First-principles data

## tetragonal Tm2GeTe4 (P4122)
r2SCAN+rVV10 results
cell volume: 879.8 Å³
number of atoms in the cell: 28

## orthorhombic PtNiCuAl3 intermetallic (Amm2)
SG4 results
cell volume (Z = 2): 159.3 Å³
volume per atom: 13.28 Å³

## Pt7CuGe2 (I4/mmm)
DFT-r2SCAN results
cell volume (20 atoms): 315.4 Å³

## Sc4AsS4 (I4/m)
DFT-r2SCAN results
cell volume (18 atoms): 365.6 Å³

## tetragonal Co2NiCu intermetallic (I4/mmm)
PET-OMat-S (machine-learned potential) results
cell volume (8 atoms): 88.65 Å³

## C10H7Cl2NO (P-1)
r2SCAN+rVV10 results
cell volume: 449.0 Å³
number of atoms in the cell: 42

## Sc6B2TlSn (Fm-3m)
PET-OMat-S (machine-learned potential) results
cell volume (40 atoms): 815.5 Å³

## orthorhombic SnSi5C2 (Amm2)
GFN1-xTB (tight binding) results
remark: doubtful: it relaxed to a cell whose proportions differ from the given one's by over 8%
cell volume: 254.7 Å³
number of formula units Z: 2
volume per atom: 15.92 Å³

## monoclinic rubidium yttrium scandium selenide (Rb2YScSe4) (P2/m)
r2SCAN+rVV10 results
cell volume (Z = 1): 229.4 Å³

## ZrGa2-type TiAl2
PET-MAD-S 1.6 (machine-learned potential) results
cell volume (12 atoms): 188.5 Å³
volume per atom: 15.71 Å³

## rhombohedral ThHBr (R-3m)
r2SCAN+rVV10 results
cell volume (hexagonal axes): 386.6 Å³
number of formula units Z: 6
volume per atom: 21.48 Å³

## CrB-type TaB
DFT-r2SCAN results
cell volume: 89.76 Å³
number of atoms in the cell: 8